First-principles data

r²SCAN+rVV10 run on KCd4Ga5S12(001) (space group P1) finished: γ_surf = 0.56 J/m2